Computed values

r²SCAN+rVV10 run on tetragonal cesium lithium silver chloride (Cs2LiAgCl6) (space group No. 139) finished: E_form = -1.60 eV atom⁻¹
MACE-MPA-0 (machine-learned potential) run on NbRhCoAl (space group P4mm) finished: E_form = -0.58 eV atom⁻¹
r²SCAN run on tetragonal Pb2MgGe2O7 (space group No. 113) finished: E_form = -1.86 eV atom⁻¹
r²SCAN run on trigonal Th2CO2 (space group No. 164) finished: E_form = -2.64 eV atom⁻¹
r²SCAN run on LaPt2P2 (space group P4/nmm) finished: E_form = -1.14 eV atom⁻¹
PET-OMAD-S (machine-learned potential) run on cubic K4HBr3 (space group No. 221) finished: E_form = -1.40 eV atom⁻¹
r²SCAN run on tetragonal Ca-Au-Pb compound Ca2Au2Pb (space group No. 127) finished: E_form = -0.77 eV atom⁻¹
r²SCAN+rVV10 run on orthorhombic cesium gold fluoride (Cs2AuF) (space group No. 63) finished: E_form = -1.60 eV atom⁻¹
r²SCAN run on tetragonal NbHfCN (space group No. 123) finished: E_form = -1.27 eV atom⁻¹
r²SCAN+rVV10 run on orthorhombic sodium strontium mercury antimonide (Na2SrHgSb2) (space group No. 26) finished: E_form = -0.71 eV atom⁻¹
r²SCAN run on LiFeO2 (space group Pnnm) finished: E_form = -1.84 eV atom⁻¹; vs measured: LiFeO2 (cubic, Fm-3m): formation enthalpy -769 kJ/mol (298 K)
optB86b-vdW run on hexagonal GeAs (space group No. 194) finished: E_form = -0.02 eV atom⁻¹
r²SCAN+rVV10 run on orthorhombic lanthanum copper carbide (LaCuC2) (space group No. 38) finished: E_form = -0.08 eV atom⁻¹
GGA-PBE run on tetragonal Ta-Re compound TaRe2 (space group No. 139) finished: E_form = -0.10 eV atom⁻¹
GGA-PBEsol run on orthorhombic potassium silver chloride (KAgCl2) (space group No. 31) finished: E_form = -1.20 eV atom⁻¹
r²SCAN run on cubic Ba-Au compound BaAu (space group No. 225) finished: E_form = -0.76 eV atom⁻¹